DFT results

CrVO4-type titanium(III) phosphate; r2SCAN+U and HSE06; highest polar longitudinal optical phonon frequency 1205 cm⁻¹
Na2BeB2O5 in C2/c; DFT-r2SCAN; highest polar longitudinal optical phonon frequency 1517 cm⁻¹
Bi6HfO8(PO4)2 in C2; DFT-r2SCAN; highest polar longitudinal optical phonon frequency 1166 cm⁻¹
CoTi3Sn2(PO4)6 in P1; r2SCAN+U and HSE06; highest polar longitudinal optical phonon frequency 1259 cm⁻¹
SrCu4TiO(PO4)4 in P4212; r2SCAN and HSE06; highest polar longitudinal optical phonon frequency 1196 cm⁻¹
ordered AgAlSe0.5S1.5 in C2; DFT-r2SCAN; highest polar longitudinal optical phonon frequency 486 cm⁻¹
Ag3InF6 in R-3c; DFT-r2SCAN; highest polar longitudinal optical phonon frequency 468 cm⁻¹
CuCo2(AsO4)2 in P-1; r2SCAN+U and HSE06; highest polar longitudinal optical phonon frequency 911 cm⁻¹
Sr4AlNbO8 in P21/c; DFT-r2SCAN; highest polar longitudinal optical phonon frequency 815 cm⁻¹
V3MoO6 in R3; PBEsol+U; highest polar longitudinal optical phonon frequency 663 cm⁻¹
Ag2SiP2 in I-42d; DFT-r2SCAN; highest polar longitudinal optical phonon frequency 527 cm⁻¹